Simulation summary

| formula | symmetry | functional | absorption cross section per unit volume of a small sphere in water from 400 to 700 nm [μm²/μm³] | absorption cross section per unit volume of a small sphere in water from 700 to 1350 nm [μm²/μm³] |
|---|---|---|---|---|
| Ruddlesden-Popper Ba₂RuO₄ | - | DFT (r2SCAN) | 7.0 | 12 |
| InCr₄S₈ | F4̄3m, cubic | DFT (r2SCAN) | 7.5 | 2.7 |
| ordered Hg₀.₈Zn₀.₂Te | R3m, rhombohedral | r2SCAN+rVV10 | 12 | 2.1 |
| SrPt₂Ga₅ | Immm, orthorhombic | DFT (r2SCAN) | 17 | 4.1 |
| LaNiAgSi₂ | P4/nmm, tetragonal | DFT (r2SCAN) | 18 | 7.2 |
| Sc₃RhGa₂ | P4/mmm, tetragonal | DFT (r2SCAN) | 16 | 4.1 |
| NaTa₃N₅ | Cmcm, orthorhombic | DFT (r2SCAN) | 7.0 | 8.7 |
| Sc₃RhAl₃Ge₂ | P6̄2m, hexagonal | DFT (r2SCAN) | 11 | 3.8 |
| Hf₂ZrInC | P4/mmm, tetragonal | DFT (r2SCAN) | 7.2 | 5.2 |
| YScB₄ | Immm, orthorhombic | DFT (r2SCAN) | 15 | 14 |
| La₂YPdPt₂Sn₃ | Amm2, orthorhombic | DFT (r2SCAN) | 14 | 4.1 |
| MgBi3 | Imm2 | r2SCAN+rVV10 | 12 | 3.0 |
| ScGe | Cmcm, orthorhombic | DFT (r2SCAN) | 14 | 7.2 |
| ZrSe | P6₃/mmc, hexagonal | DFT (r2SCAN) | 18 | 5.9 |
| Ca₂LaCu₄Si₄ | Immm, orthorhombic | DFT (r2SCAN) | 21 | 7.8 |
| Ti₄RuAg | P4/mmm, tetragonal | DFT (r2SCAN) | 11 | 3.7 |
| Ca₂YMg₂ | Cmmm, orthorhombic | DFT (r2SCAN) | 33 | 6.9 |
| ScCuIn₂ | Cmcm, orthorhombic | DFT (r2SCAN) | 12 | 4.5 |
| LaHfPd₂ | P4/mmm, tetragonal | DFT (r2SCAN) | 21 | 6.9 |
| ThCo2Si2 | I4/mmm | DFT (r2SCAN) | 14 | 8.7 |
| Mg₆PtBi₂ | P6̄2m, hexagonal | DFT (r2SCAN) | 14 | 6.0 |
| SrYRh₂In₄ | Amm2, orthorhombic | DFT (r2SCAN) | 18 | 6.7 |
| Zr₂CrCo₃ | R3̄m, rhombohedral | DFT (r2SCAN) | 11 | 3.6 |
| TiPdGe | Pnma, orthorhombic | DFT (r2SCAN) | 15 | 3.7 |
| Pt₄SnSb₃ | Pmm2, orthorhombic | DFT (r2SCAN) | 20 | 4.0 |
| Bi₃OTe₃ | P6₃/m, hexagonal | r2SCAN+rVV10 | 9.5 | 0.67 |
| Ti3AlC2 | P63/mmc | DFT (r2SCAN) | 12 | 6.1 |
| La4AsP2O | Cmcm | r2SCAN+rVV10 | 9.1 | 5.6 |
| WMo14Al | P4/mmm | DFT (r2SCAN) | 9.2 | 3.2 |
| UCo₄B | P6/mmm, hexagonal | DFT (r2SCAN) | 11 | 3.6 |
| ScMgNi₄ | F4̄3m, cubic | DFT (r2SCAN) | 20 | 3.8 |
| Rb2TlSb2 | C2/m | r2SCAN+rVV10 | 13 | 6.9 |